Computed values

Calculations on n-type conduction in monoclinic Ba2Ti6O11N2 (No. 8) with HSE06 with spin–orbit coupling yield a Seebeck coefficient at 900 K (doping 1e+18 per cm³) of -773 μV/K, a Seebeck coefficient at 900 K (doping 1e+19 per cm³) of -575 μV/K, a Seebeck coefficient at 900 K (doping 1e+20 per cm³) of -377 μV/K and a Seebeck coefficient at 900 K (doping 1e+21 per cm³) of -187 μV/K.